Simulation summary

crystal	space group	lab value	functional	result
gallium arsenate (GaAsO4)	Cmmm	GaAsO4 (P3121): heat capacity 118.26 J/(mol K) (298 K)	DFT (PBEsol)	frequency of the lowest Γ-point optical mode (negative values denote imaginary frequencies) 125.3 cm^-1; average linear thermal expansion coefficient at 300 K 7.340 ppm/°C; Grüneisen parameter at 300 K 1.365; heat capacity at 300 K under constant pressure 107.04 J/(mol K); third-law entropy at 298.15 K 93.18 J/(mol K)
InBiTe2	R3m	-	DFT (PBEsol)	frequency of the lowest Γ-point optical mode (negative values denote imaginary frequencies) 48.83 cm^-1; average linear thermal expansion coefficient at 300 K 18.62 ppm/°C; basal-plane linear expansion coefficient α_⊥ at 300 K 16.00 ppm/°C; linear thermal expansion coefficient parallel to the c axis at 300 K 23.84 ppm/°C; Grüneisen parameter at 300 K 1.467; heat capacity at 300 K under constant pressure 101.08 J/(mol K)
MgAg2SiS4	I-42m	-	DFT (PBEsol)	frequency of the lowest Γ-point optical mode (negative values denote imaginary frequencies) 50.17 cm^-1; direction-averaged optical dielectric constant 6.101; average linear thermal expansion coefficient at 300 K 3.352 ppm/°C; Grüneisen parameter at 300 K 0.394; heat capacity at 300 K under constant pressure 176.72 J/(mol K); third-law entropy at 298.15 K 257.44 J/(mol K)
LuTe	P-6m2	-	DFT (PBEsol)	frequency of the lowest Γ-point optical mode (negative values denote imaginary frequencies) 141.1 cm^-1; average linear thermal expansion coefficient at 300 K 11.44 ppm/°C; basal-plane linear expansion coefficient α_⊥ at 300 K 11.18 ppm/°C; linear thermal expansion coefficient parallel to the c axis at 300 K 11.94 ppm/°C; Grüneisen parameter at 300 K 1.506; heat capacity at 300 K under constant pressure 50.84 J/(mol K)